DFT results

crystal & theory & remark & result \\
\hline
a-Ge$_{0.38}$Se$_{0.54}$S$_{0.08}$ & r2SCAN+rVV10 & a learned potential made the glass; this method failed its lab check; its conductivities tend to be low & κ$_{AF}$(100 K) 0.157 W/m-K; κ$_{AF}$(150 K) 0.168 W/m-K; κ$_{AF}$(200 K) 0.174 W/m-K; κ$_{AF}$(250 K) 0.177 W/m-K; κ$_{AF}$(400 K) 0.180 W/m-K; κ$_{AF}$(500 K) 0.181 W/m-K \\
amorphous Si46N33H21 at 2.543 g/cm³ & r2SCAN+rVV10 & a learned potential made the glass; this method failed its lab check; its conductivities tend to be low & κ$_{AF}$(100 K) 0.405 W/m-K; κ$_{AF}$(150 K) 0.601 W/m-K; κ$_{AF}$(200 K) 0.740 W/m-K; κ$_{AF}$(250 K) 0.839 W/m-K; κ$_{AF}$(400 K) 1.01 W/m-K; κ$_{AF}$(500 K) 1.06 W/m-K \\
amorphous Zr89Ti11 oxide & r2SCAN+rVV10 & a learned potential made the glass; this method failed its lab check; its conductivities tend to be low & κ$_{AF}$(600 K) 1.25 W/m-K \\
a-Hf$_{0.4}$Ta$_{0.35}$Si$_{0.25}$O$_{2.175}$ & r2SCAN+rVV10 & a learned potential made the glass; this method failed its lab check; its conductivities tend to be low & κ$_{AF}$(600 K) 0.796 W/m-K \\